{"formula": "Zn8CdMgSe10", "sg": "No. 156", "xc": "r2SCAN", "unit cell volume [Å³]": 473.3, "number of formula units Z": 1}
{"formula": "HfTeSe", "sg": "No. 12", "xc": "HSE06+D3(BJ)", "unit cell volume (12 atoms) [Å³]": 314.5}
{"formula": "Au2VSb", "sg": "C2/m", "xc": "r²SCAN+rVV10", "unit-cell volume (Z = 12) [Å³]": 920.2}
{"formula": "ScTiGe4", "sg": "Amm2", "xc": "PBEsol", "unit-cell volume (12 atoms) [Å³]": 200.2}